With r2SCAN+rVV10, we obtain for SeBr2Cl2 in I-42m a cell volume V (Z = 8) of 1144 Å³.
Calculations on Li2ScBO4 in I-4 with DFT-r2SCAN yield a conventional cell volume of 154.6 Å³ and a number of formula units Z of 2.
Calculations on NaZn4As3 in R-3m with DFT-r2SCAN yield a volume of the unit cell (hexagonal axes, 24 atoms) of 485.3 Å³ and a volume per atom of 20.22 Å³.
Calculations on NaAgF4 in I4/mcm with DFT-r2SCAN yield a volume of the unit cell of 316.1 Å³ and a number of atoms in the cell of 24.
With DFT-r2SCAN, we obtain for Zn4Si10O23F2 in P21212 a unit cell volume (Z = 2) of 1101 Å³.
With DFT-HSE06, we obtain for CdPbN2 in I-42d a cell volume (16 atoms) of 268.5 Å³.
Calculations on La3Ni2Ge2 in Immm with DFT-r2SCAN yield a unit cell volume (Z = 2) of 331.9 Å³ and a volume per atom of 23.71 Å³.
Calculations on WMo2C3 in P-6m2 with DFT-r2SCAN yield a volume of the conventional unit cell of 62.22 Å³ and a number of formula units Z of 1.
Calculations on PdS2Cl6 in P-1 with r2SCAN+rVV10 yield a cell volume V of 223.7 Å³, a number of formula units Z of 1 and a volume per atom of 24.86 Å³.
Calculations on Ta2N in P-31m with optPBE-vdW yield a volume of the unit cell (Z = 3) of 122.4 Å³.
With PBE+U, we obtain for BaSr2Ni6O12 in P-6 a cell volume V of 239.8 Å³ and a number of formula units Z of 1.
Calculations on Y2NbS5 in R-3m with r2SCAN+rVV10 yield a unit cell volume (hexagonal axes) of 600.5 Å³ and a number of atoms in the cell of 24.
With SevenNet-0 (machine-learned potential), we obtain for SrMg3SnN4 in Cm a conventional cell volume of 262.9 Å³ and a number of formula units Z of 2.
Calculations on SrNi3 in Cmcm with DFT-r2SCAN yield a volume of the conventional unit cell of 288.6 Å³ and a number of atoms in the cell of 16.
With SCAN0, we obtain for Li2TlAsSe2S2 in Fmm2 a cell volume of 760.6 Å³ and a number of formula units Z of 4.
With PET-MAD-S 1.6 (machine-learned potential), we obtain for RbO3Br in R3m a unit cell volume (hexagonal axes, 15 atoms) of 270.9 Å³.
With DFT-r2SCAN, we obtain for In2Al4Ga2As5N3 in Pm a unit cell volume of 298.6 Å³ and a number of formula units Z of 1.
With MS1, we obtain for CsAu in P-6m2 a unit cell volume of 101.2 Å³ and a number of formula units Z of 1.
Calculations on Ti4C2PSe in P-6m2 with PET-OMAD-S (machine-learned potential) yield a cell volume V (Z = 1) of 100.9 Å³.
With DFT-r2SCAN, we obtain for Ta3WMn4 in Im-3m a unit cell volume of 222.1 Å³, a number of formula units Z of 2 and a volume per atom of 13.88 Å³.
With DFT-r2SCAN, we obtain for Cu4ZnPb in P-1 a volume of the conventional unit cell of 89.00 Å³ and a number of atoms in the cell of 6.
With revPBE0, we obtain for Pb4SnS3TeSe in Imm2 a unit-cell volume of 589.6 Å³, a number of formula units Z of 2 and a volume per atom of 29.48 Å³.
With r2SCAN+D3(BJ), we obtain for ZnCdO2 in P-4m2 a unit-cell volume of 55.35 Å³ and a number of formula units Z of 1.
Calculations on Fe2PtMn9 in P4/mmm with DFT (LDA) yield a unit cell volume of 124.9 Å³, a number of formula units Z of 1 and a volume per atom of 10.41 Å³.